Calculated properties

Compound	Symmetry	System	Theory	Result
HfZrO4	Cmmm	Cr on Zr's site	r2SCAN with HSE06 band edges	(+2/+1) double donor level above the valence band 0.81 eV; (+2/+1) double donor level below the conduction band 4.49 eV; (+1/0) donor level above the valence band 1.11 eV; (+1/0) donor level below the conduction band 4.18 eV; (0/−1) acceptor level above the valence band 1.64 eV; (0/−1) acceptor level below the conduction band 3.65 eV
orthorhombic Sb2Se3	-	substitutional Zn impurity at the Sb site (Zn_Sb), 4c site (0.03, 0.25, 0.17)	DD-RSH-CAM	(+1/−1) transition level above the valence band 0.46 eV; (+1/−1) transition level below the conduction band 0.93 eV